crystal; space group; functional; result
Sn₆Ge₅Si₅; P3m1, no. 156; GGA-PBEsol; "volume of the unit cell 416.0 Å³; number of formula units Z 1"
ordered LiIn₀.₇₅Al₀.₂₅Si; P-43m, no. 215; r2SCAN+rVV10; "volume of the unit cell 230.4 Å³; number of atoms in the cell 12"
strontium titanium tin oxide (Sr₄Ti₂SnO₁₀); Cmce, no. 64; HSE; "unit-cell volume (Z = 4) 878.6 Å³; volume per atom 12.92 Å³"
B2 ruthenium monosilicide; -; RPBE; "conventional cell volume 25.63 Å³; number of atoms in the cell 2"
calcium aluminum silicide (Ca₃Al₂Si₆); P-3m1, no. 164; r²SCAN; unit cell volume (11 atoms) 233.0 Å³
Rb4AsBr3; P21; r2SCAN+rVV10; "conventional cell volume 1231 Å³; number of atoms in the cell 32; volume per atom 38.46 Å³"
In2NAs; Pmn21; GGA-PBE; "cell volume V 173.3 Å³; number of formula units Z 2; volume per atom 21.67 Å³"
Y6In2Al; P-62m; r²SCAN; "unit cell volume (Z = 1) 260.6 Å³; volume per atom 28.96 Å³"
CdI2-type silicon(IV) sulfide; -; rVV10; "cell volume V 55.97 Å³; number of atoms in the cell 3; volume per atom 18.66 Å³"
potassium rhodium arsenide (KRh₆As₄); P-6m2, no. 187; LDA; "unit cell volume 165.9 Å³; number of formula units Z 1; volume per atom 15.08 Å³"
Mg₂MnPN₄; Fmm2, no. 42; MACE-MPA-0 (machine-learned potential); "volume of the conventional unit cell 365.1 Å³; number of formula units Z 4"
intermetallic MgAl₈; I4/mmm, no. 139; GGA-PBEsol; "cell volume V 301.8 Å³; number of formula units Z 2"
In₃Al₂N₂Sb₃; Imm2, no. 44; PET-OMat-S (machine-learned potential); "unit cell volume 483.9 Å³; number of atoms in the cell 20"
cupric chromite; Fd-3m, no. 227; PBE+U; "unit cell volume 604.2 Å³; number of atoms in the cell 56; volume per atom 10.79 Å³"
LiNiF4; C2/m; r2SCAN+U; "cell volume V 121.0 Å³; number of atoms in the cell 12"
GaV(BO3)2; R-3; r²SCAN; "cell volume (hexagonal axes) 263.1 Å³; number of atoms in the cell 30"